* La-Au-Al compound LaAuAl<sub>5</sub> (#123): r2SCAN spectral reflectance R(λ) at 450 nm 61 %, spectral reflectance R(λ) at 550 nm 57 %, spectral reflectance R(λ) at 633 nm 56 %, spectral reflectance R(λ) at 650 nm 57 %
* scandium copper silicide ScCuSi<sub>2</sub> (#63): r2SCAN spectral reflectance R(λ) at 450 nm 53 %, spectral reflectance R(λ) at 550 nm 58 %, spectral reflectance R(λ) at 633 nm 54 %, spectral reflectance R(λ) at 650 nm 54 %
* calcium rhodium silver antimonide Ca<sub>2</sub>Rh<sub>4</sub>AgSb<sub>3</sub> (#115): r2SCAN spectral reflectance R(λ) at 450 nm 47 %, spectral reflectance R(λ) at 550 nm 51 %, spectral reflectance R(λ) at 633 nm 55 %, spectral reflectance R(λ) at 650 nm 56 %
* AgScTe3 (P21/m): r2SCAN+rVV10 spectral reflectance R(λ) at 450 nm 44 %, spectral reflectance R(λ) at 550 nm 42 %, spectral reflectance R(λ) at 633 nm 39 %, spectral reflectance R(λ) at 650 nm 38 %
* Cu-Hf-Al compound Cu<sub>2</sub>HfAl (#194): r2SCAN spectral reflectance R(λ) at 450 nm 49 %, spectral reflectance R(λ) at 550 nm 51 %, spectral reflectance R(λ) at 633 nm 51 %, spectral reflectance R(λ) at 650 nm 51 %
* Sr-Mg-Sn compound SrMgSn (#62): r2SCAN spectral reflectance R(λ) at 450 nm 55 %, spectral reflectance R(λ) at 550 nm 56 %, spectral reflectance R(λ) at 633 nm 53 %, spectral reflectance R(λ) at 650 nm 53 %
* Ba-Ag-In compound BaAg<sub>4</sub>In<sub>6</sub> (#187): r2SCAN spectral reflectance R(λ) at 450 nm 72 %, spectral reflectance R(λ) at 550 nm 75 %, spectral reflectance R(λ) at 633 nm 73 %, spectral reflectance R(λ) at 650 nm 72 %
* La-Pd-Bi compound LaPd<sub>12</sub>Bi<sub>3</sub> (#123): r2SCAN spectral reflectance R(λ) at 450 nm 58 %, spectral reflectance R(λ) at 550 nm 60 %, spectral reflectance R(λ) at 633 nm 60 %, spectral reflectance R(λ) at 650 nm 60 %
* Mg-Au-Zn-Al compound MgAu<sub>4</sub>Zn<sub>2</sub>Al (#166): r2SCAN spectral reflectance R(λ) at 450 nm 81 %, spectral reflectance R(λ) at 550 nm 74 %, spectral reflectance R(λ) at 633 nm 72 %, spectral reflectance R(λ) at 650 nm 72 %
* Ca-La-Pd-Al compound CaLaPd<sub>4</sub>Al<sub>2</sub> (#187): r2SCAN spectral reflectance R(λ) at 450 nm 39 %, spectral reflectance R(λ) at 550 nm 48 %, spectral reflectance R(λ) at 633 nm 63 %, spectral reflectance R(λ) at 650 nm 65 %
* Pd-Pt-Cu compound Pd<sub>3</sub>PtCu<sub>2</sub> (#65): r2SCAN spectral reflectance R(λ) at 450 nm 61 %, spectral reflectance R(λ) at 550 nm 69 %, spectral reflectance R(λ) at 633 nm 72 %, spectral reflectance R(λ) at 650 nm 72 %
* Pd<sub>7</sub>SbTe<sub>2</sub> (#139): r2SCAN spectral reflectance R(λ) at 450 nm 35 %, spectral reflectance R(λ) at 550 nm 44 %, spectral reflectance R(λ) at 633 nm 55 %, spectral reflectance R(λ) at 650 nm 57 %
* La-Ga-Bi compound La<sub>8</sub>Ga<sub>2</sub>Bi (#12): r2SCAN spectral reflectance R(λ) at 450 nm 59 %, spectral reflectance R(λ) at 550 nm 62 %, spectral reflectance R(λ) at 633 nm 63 %, spectral reflectance R(λ) at 650 nm 64 %
* Sr2Pt3Zn (P63/mmc): r2SCAN spectral reflectance R(λ) at 450 nm 48 %, spectral reflectance R(λ) at 550 nm 47 %, spectral reflectance R(λ) at 633 nm 47 %, spectral reflectance R(λ) at 650 nm 46 %
* BaSrAu2P2 (P-3m1): r2SCAN spectral reflectance R(λ) at 450 nm 43 %, spectral reflectance R(λ) at 550 nm 41 %, spectral reflectance R(λ) at 633 nm 39 %, spectral reflectance R(λ) at 650 nm 39 %
* barium copper zinc arsenide Ba<sub>3</sub>Cu<sub>2</sub>Zn<sub>2</sub>As<sub>4</sub> (#164): r2SCAN+rVV10 spectral reflectance R(λ) at 450 nm 36 %, spectral reflectance R(λ) at 550 nm 42 %, spectral reflectance R(λ) at 633 nm 44 %, spectral reflectance R(λ) at 650 nm 44 %
* Y-Pt-Al compound YPt<sub>2</sub>Al<sub>5</sub> (#71): r2SCAN spectral reflectance R(λ) at 450 nm 62 %, spectral reflectance R(λ) at 550 nm 60 %, spectral reflectance R(λ) at 633 nm 57 %, spectral reflectance R(λ) at 650 nm 58 %
* tantalum iridium boride Ta<sub>2</sub>IrB<sub>2</sub> (#71): r2SCAN spectral reflectance R(λ) at 450 nm 50 %, spectral reflectance R(λ) at 550 nm 55 %, spectral reflectance R(λ) at 633 nm 57 %, spectral reflectance R(λ) at 650 nm 57 %
* Gd-Pt-In compound GdPt<sub>2</sub>In (#194): r2SCAN spectral reflectance R(λ) at 450 nm 42 %, spectral reflectance R(λ) at 550 nm 45 %, spectral reflectance R(λ) at 633 nm 53 %, spectral reflectance R(λ) at 650 nm 55 %
* yttrium aluminum silicide Y<sub>2</sub>AlSi<sub>2</sub> (#127): r2SCAN spectral reflectance R(λ) at 450 nm 56 %, spectral reflectance R(λ) at 550 nm 53 %, spectral reflectance R(λ) at 633 nm 50 %, spectral reflectance R(λ) at 650 nm 50 %
* niobium tungsten sulfide NbWS<sub>4</sub> (#6): r2SCAN+rVV10 spectral reflectance R(λ) at 450 nm 36 %, spectral reflectance R(λ) at 550 nm 33 %, spectral reflectance R(λ) at 633 nm 28 %, spectral reflectance R(λ) at 650 nm 28 %
* barium niobium sulfide BaNbS<sub>3</sub> (#194): r2SCAN spectral reflectance R(λ) at 450 nm 29 %, spectral reflectance R(λ) at 550 nm 34 %, spectral reflectance R(λ) at 633 nm 32 %, spectral reflectance R(λ) at 650 nm 31 %
* silver beryllium tin telluride Ag<sub>2</sub>BeSnTe<sub>4</sub> (#121): r2SCAN+rVV10 spectral reflectance R(λ) at 450 nm 32 %, spectral reflectance R(λ) at 550 nm 30 %, spectral reflectance R(λ) at 633 nm 28 %, spectral reflectance R(λ) at 650 nm 28 %
* La2AuZn4Ge3 (P-4m2): r2SCAN spectral reflectance R(λ) at 450 nm 54 %, spectral reflectance R(λ) at 550 nm 54 %, spectral reflectance R(λ) at 633 nm 55 %, spectral reflectance R(λ) at 650 nm 56 %
* holmium boride HoB<sub>12</sub> (#225): r2SCAN spectral reflectance R(λ) at 450 nm 37 %, spectral reflectance R(λ) at 550 nm 33 %, spectral reflectance R(λ) at 633 nm 28 %, spectral reflectance R(λ) at 650 nm 26 %
* CaRu2Zn2B (P4/mmm): r2SCAN spectral reflectance R(λ) at 450 nm 45 %, spectral reflectance R(λ) at 550 nm 42 %, spectral reflectance R(λ) at 633 nm 35 %, spectral reflectance R(λ) at 650 nm 35 %
* Ti<sub>4</sub>C<sub>3</sub>P (#166): r2SCAN spectral reflectance R(λ) at 450 nm 48 %, spectral reflectance R(λ) at 550 nm 47 %, spectral reflectance R(λ) at 633 nm 46 %, spectral reflectance R(λ) at 650 nm 46 %
* Sn<sub>6</sub>AsSe<sub>3</sub>S<sub>2</sub> (#12): r2SCAN+rVV10 spectral reflectance R(λ) at 450 nm 67 %, spectral reflectance R(λ) at 550 nm 63 %, spectral reflectance R(λ) at 633 nm 58 %, spectral reflectance R(λ) at 650 nm 57 %
* Y-Ni-Au compound Y<sub>2</sub>NiAu (#38): r2SCAN spectral reflectance R(λ) at 450 nm 53 %, spectral reflectance R(λ) at 550 nm 60 %, spectral reflectance R(λ) at 633 nm 56 %, spectral reflectance R(λ) at 650 nm 57 %
* Ta-W-Cr compound TaWCr<sub>2</sub> (#225): r2SCAN spectral reflectance R(λ) at 450 nm 59 %, spectral reflectance R(λ) at 550 nm 56 %, spectral reflectance R(λ) at 633 nm 55 %, spectral reflectance R(λ) at 650 nm 54 %
* half-Heusler MnPtSn (F-43m): r2SCAN spectral reflectance R(λ) at 450 nm 40 %, spectral reflectance R(λ) at 550 nm 33 %, spectral reflectance R(λ) at 633 nm 30 %, spectral reflectance R(λ) at 650 nm 40 %
* V6MnNi (Pm-3): r2SCAN spectral reflectance R(λ) at 450 nm 58 %, spectral reflectance R(λ) at 550 nm 66 %, spectral reflectance R(λ) at 633 nm 68 %, spectral reflectance R(λ) at 650 nm 69 %